Computed values

1. Ca₂NiSn₃ in No. 69: DFT (r2SCAN) intraband plasma frequency 3.08 eV, square root of the mean-square Fermi velocity 4.64 ×10⁵ m/s, resistivity–mean free path product (ρλ) 25.9 ×10⁻¹⁶ Ω m², minimum plasma frequency 2.80 eV, Drude plasma energy (maximum over directions) 3.25 eV, best-axis ρλ 23.2 ×10⁻¹⁶ Ω m²
2. Nowotny phase Nb₅Si₃N: DFT (r2SCAN) intraband plasma frequency 3.40 eV, square root of the mean-square Fermi velocity 4.33 ×10⁵ m/s, resistivity–mean free path product (ρλ) 19.3 ×10⁻¹⁶ Ω m², minimum plasma frequency 3.04 eV, Drude plasma energy (maximum over directions) 4.03 eV, best-axis ρλ 13.1 ×10⁻¹⁶ Ω m²
3. Hf₄InSiC₂ in No. 187: DFT (r2SCAN) intraband plasma frequency 3.96 eV, square root of the mean-square Fermi velocity 5.49 ×10⁵ m/s, resistivity–mean free path product (ρλ) 17.9 ×10⁻¹⁶ Ω m², minimum plasma frequency 3.09 eV, Drude plasma energy (maximum over directions) 4.34 eV, best-axis ρλ 15.6 ×10⁻¹⁶ Ω m²
4. Hf₃Zr₃NiSn₂ in No. 189: DFT (r2SCAN) intraband plasma frequency 3.76 eV, square root of the mean-square Fermi velocity 3.93 ×10⁵ m/s, resistivity–mean free path product (ρλ) 13.9 ×10⁻¹⁶ Ω m², minimum plasma frequency 2.00 eV, Drude plasma energy (maximum over directions) 5.86 eV, best-axis ρλ 5.85 ×10⁻¹⁶ Ω m²
5. Ni3Pt in Cmmm: DFT (r2SCAN) intraband plasma frequency 5.79 eV, square root of the mean-square Fermi velocity 3.50 ×10⁵ m/s, resistivity–mean free path product (ρλ) 6.69 ×10⁻¹⁶ Ω m², minimum plasma frequency 5.38 eV, Drude plasma energy (maximum over directions) 6.16 eV, best-axis ρλ 5.95 ×10⁻¹⁶ Ω m²
6. ScMg3Pt12 in P4/mmm: DFT (r2SCAN) intraband plasma frequency 5.26 eV, square root of the mean-square Fermi velocity 4.38 ×10⁵ m/s, resistivity–mean free path product (ρλ) 8.68 ×10⁻¹⁶ Ω m², minimum plasma frequency 4.50 eV, Drude plasma energy (maximum over directions) 5.60 eV, best-axis ρλ 7.69 ×10⁻¹⁶ Ω m²
7. Y3Pt4Al2 in C2/m: DFT (r2SCAN) intraband plasma frequency 3.95 eV, square root of the mean-square Fermi velocity 4.91 ×10⁵ m/s, resistivity–mean free path product (ρλ) 16.6 ×10⁻¹⁶ Ω m², minimum plasma frequency 2.82 eV, Drude plasma energy (maximum over directions) 5.16 eV, best-axis ρλ 10.8 ×10⁻¹⁶ Ω m²
8. Zr₃Ni₄Ge₂ in No. 189: DFT (r2SCAN) intraband plasma frequency 2.53 eV, square root of the mean-square Fermi velocity 2.22 ×10⁵ m/s, resistivity–mean free path product (ρλ) 18.9 ×10⁻¹⁶ Ω m², minimum plasma frequency 1.60 eV, Drude plasma energy (maximum over directions) 3.74 eV, best-axis ρλ 8.95 ×10⁻¹⁶ Ω m²
9. La₆Zn₅Ga in No. 65: DFT (r2SCAN) intraband plasma frequency 3.49 eV, square root of the mean-square Fermi velocity 3.43 ×10⁵ m/s, resistivity–mean free path product (ρλ) 15.9 ×10⁻¹⁶ Ω m², minimum plasma frequency 3.34 eV, Drude plasma energy (maximum over directions) 3.68 eV, best-axis ρλ 15.3 ×10⁻¹⁶ Ω m²
10. Mg₄In₂Bi in No. 63: DFT (r2SCAN) intraband plasma frequency 4.89 eV, square root of the mean-square Fermi velocity 8.00 ×10⁵ m/s, resistivity–mean free path product (ρλ) 18.5 ×10⁻¹⁶ Ω m², minimum plasma frequency 3.33 eV, Drude plasma energy (maximum over directions) 6.38 eV, best-axis ρλ 12.5 ×10⁻¹⁶ Ω m²
11. VFe₁₄Al in No. 65: DFT (r2SCAN) intraband plasma frequency 3.89 eV, square root of the mean-square Fermi velocity 3.60 ×10⁵ m/s, resistivity–mean free path product (ρλ) 14.0 ×10⁻¹⁶ Ω m², minimum plasma frequency 3.77 eV, Drude plasma energy (maximum over directions) 4.11 eV, best-axis ρλ 12.3 ×10⁻¹⁶ Ω m²
12. Ta₃Nb₂Fe₂ in No. 139: DFT (r2SCAN) intraband plasma frequency 4.13 eV, square root of the mean-square Fermi velocity 3.97 ×10⁵ m/s, resistivity–mean free path product (ρλ) 12.3 ×10⁻¹⁶ Ω m², minimum plasma frequency 2.76 eV, Drude plasma energy (maximum over directions) 4.67 eV, best-axis ρλ 9.77 ×10⁻¹⁶ Ω m²
13. TaCr in No. 194: DFT (r2SCAN) intraband plasma frequency 3.12 eV, square root of the mean-square Fermi velocity 3.03 ×10⁵ m/s, resistivity–mean free path product (ρλ) 16.5 ×10⁻¹⁶ Ω m², minimum plasma frequency 2.58 eV, Drude plasma energy (maximum over directions) 3.35 eV, best-axis ρλ 14.5 ×10⁻¹⁶ Ω m²
14. Ni₄CuN in No. 15: DFT (r2SCAN) intraband plasma frequency 2.85 eV, square root of the mean-square Fermi velocity 2.39 ×10⁵ m/s, resistivity–mean free path product (ρλ) 15.1 ×10⁻¹⁶ Ω m², minimum plasma frequency 2.42 eV, Drude plasma energy (maximum over directions) 3.31 eV, best-axis ρλ 11.5 ×10⁻¹⁶ Ω m²
15. TaNb₆Sb in No. 200: DFT (r2SCAN) intraband plasma frequency 1.93 eV, square root of the mean-square Fermi velocity 2.49 ×10⁵ m/s, resistivity–mean free path product (ρλ) 36.1 ×10⁻¹⁶ Ω m²
16. La2PdAl2 in C2/m: DFT (r2SCAN) intraband plasma frequency 2.56 eV, square root of the mean-square Fermi velocity 2.95 ×10⁵ m/s, resistivity–mean free path product (ρλ) 24.5 ×10⁻¹⁶ Ω m², minimum plasma frequency 2.13 eV, Drude plasma energy (maximum over directions) 3.09 eV, best-axis ρλ 18.6 ×10⁻¹⁶ Ω m²
17. FePd₅Cu₆ in No. 71: DFT (r2SCAN) intraband plasma frequency 4.91 eV, square root of the mean-square Fermi velocity 4.90 ×10⁵ m/s, resistivity–mean free path product (ρλ) 12.2 ×10⁻¹⁶ Ω m², minimum plasma frequency 4.60 eV, Drude plasma energy (maximum over directions) 5.15 eV, best-axis ρλ 10.6 ×10⁻¹⁶ Ω m²
18. CaNi₂Al₅ in No. 71: DFT (r2SCAN) intraband plasma frequency 4.73 eV, square root of the mean-square Fermi velocity 6.46 ×10⁵ m/s, resistivity–mean free path product (ρλ) 15.4 ×10⁻¹⁶ Ω m², minimum plasma frequency 4.37 eV, Drude plasma energy (maximum over directions) 5.30 eV, best-axis ρλ 12.9 ×10⁻¹⁶ Ω m²
19. ZrCoNiIn in No. 216: DFT (r2SCAN) intraband plasma frequency 3.27 eV, square root of the mean-square Fermi velocity 5.62 ×10⁵ m/s, resistivity–mean free path product (ρλ) 27.7 ×10⁻¹⁶ Ω m², spin polarisation of the current 98 %
20. Pd₂Zn in No. 139: DFT (r2SCAN) intraband plasma frequency 6.77 eV, square root of the mean-square Fermi velocity 9.18 ×10⁵ m/s, resistivity–mean free path product (ρλ) 10.0 ×10⁻¹⁶ Ω m², minimum plasma frequency 6.76 eV, Drude plasma energy (maximum over directions) 6.79 eV, best-axis ρλ 9.83 ×10⁻¹⁶ Ω m²
21. Cu₂Au₄Zn in No. 139: DFT (r2SCAN) intraband plasma frequency 6.51 eV, square root of the mean-square Fermi velocity 10.2 ×10⁵ m/s, resistivity–mean free path product (ρλ) 12.9 ×10⁻¹⁶ Ω m², minimum plasma frequency 5.82 eV, Drude plasma energy (maximum over directions) 6.83 eV, best-axis ρλ 11.9 ×10⁻¹⁶ Ω m²
22. TaTeS in No. 11: r²SCAN+rVV10 intraband plasma frequency 2.88 eV, square root of the mean-square Fermi velocity 4.28 ×10⁵ m/s, resistivity–mean free path product (ρλ) 27.3 ×10⁻¹⁶ Ω m², minimum plasma frequency 1.58 eV, Drude plasma energy (maximum over directions) 4.26 eV, best-axis ρλ 12.9 ×10⁻¹⁶ Ω m²
23. Sr2FeSnO6 in P4/mmm: r²SCAN+U intraband plasma frequency 2.30 eV, square root of the mean-square Fermi velocity 4.17 ×10⁵ m/s, resistivity–mean free path product (ρλ) 43.6 ×10⁻¹⁶ Ω m², minimum plasma frequency 2.06 eV, Drude plasma energy (maximum over directions) 2.72 eV, best-axis ρλ 38.4 ×10⁻¹⁶ Ω m²
24. Ir₂PdAl₃ in No. 123: DFT (r2SCAN) intraband plasma frequency 5.30 eV, square root of the mean-square Fermi velocity 9.45 ×10⁵ m/s, resistivity–mean free path product (ρλ) 17.4 ×10⁻¹⁶ Ω m², minimum plasma frequency 4.76 eV, Drude plasma energy (maximum over directions) 6.25 eV, best-axis ρλ 13.7 ×10⁻¹⁶ Ω m²
25. LiAc2RhO6 in C2/m: DFT (r2SCAN) intraband plasma frequency 1.18 eV, square root of the mean-square Fermi velocity 1.48 ×10⁵ m/s, resistivity–mean free path product (ρλ) 57.7 ×10⁻¹⁶ Ω m², minimum plasma frequency 0.94 eV, Drude plasma energy (maximum over directions) 1.36 eV, best-axis ρλ 45.2 ×10⁻¹⁶ Ω m²
26. Sc4PtAgAu2 in R-3m: DFT (r2SCAN) intraband plasma frequency 4.89 eV, square root of the mean-square Fermi velocity 5.29 ×10⁵ m/s, resistivity–mean free path product (ρλ) 11.4 ×10⁻¹⁶ Ω m², minimum plasma frequency 4.38 eV, Drude plasma energy (maximum over directions) 5.13 eV, best-axis ρλ 10.4 ×10⁻¹⁶ Ω m²
27. AuInGa₂ in No. 160: DFT (r2SCAN) intraband plasma frequency 7.95 eV, square root of the mean-square Fermi velocity 12.7 ×10⁵ m/s, resistivity–mean free path product (ρλ) 10.1 ×10⁻¹⁶ Ω m², minimum plasma frequency 7.76 eV, Drude plasma energy (maximum over directions) 8.33 eV, best-axis ρλ 9.28 ×10⁻¹⁶ Ω m²
28. HfGa₂ in No. 74: DFT (r2SCAN) intraband plasma frequency 3.09 eV, square root of the mean-square Fermi velocity 5.82 ×10⁵ m/s, resistivity–mean free path product (ρλ) 32.9 ×10⁻¹⁶ Ω m², minimum plasma frequency 2.89 eV, Drude plasma energy (maximum over directions) 3.22 eV, best-axis ρλ 28.9 ×10⁻¹⁶ Ω m²
29. CuMnHfSe₄ in No. 74: DFT (r2SCAN) intraband plasma frequency 1.76 eV, square root of the mean-square Fermi velocity 2.99 ×10⁵ m/s, resistivity–mean free path product (ρλ) 50.7 ×10⁻¹⁶ Ω m², minimum plasma frequency 1.54 eV, Drude plasma energy (maximum over directions) 2.02 eV, best-axis ρλ 42.7 ×10⁻¹⁶ Ω m²
30. Ba₆RhPt₂Au in No. 146: DFT (r2SCAN) intraband plasma frequency 2.09 eV, square root of the mean-square Fermi velocity 3.47 ×10⁵ m/s, resistivity–mean free path product (ρλ) 41.9 ×10⁻¹⁶ Ω m², minimum plasma frequency 1.88 eV, Drude plasma energy (maximum over directions) 2.46 eV, best-axis ρλ 31.9 ×10⁻¹⁶ Ω m²
31. Y₈SbAs₃Te₄ in No. 166: r²SCAN+rVV10 intraband plasma frequency 3.49 eV, square root of the mean-square Fermi velocity 5.97 ×10⁵ m/s, resistivity–mean free path product (ρλ) 25.4 ×10⁻¹⁶ Ω m², minimum plasma frequency 2.82 eV, Drude plasma energy (maximum over directions) 3.78 eV, best-axis ρλ 21.8 ×10⁻¹⁶ Ω m²
32. V₃WCr₄ in No. 123: DFT (r2SCAN) intraband plasma frequency 5.06 eV, square root of the mean-square Fermi velocity 4.07 ×10⁵ m/s, resistivity–mean free path product (ρλ) 8.89 ×10⁻¹⁶ Ω m², minimum plasma frequency 3.85 eV, Drude plasma energy (maximum over directions) 5.57 eV, best-axis ρλ 7.10 ×10⁻¹⁶ Ω m²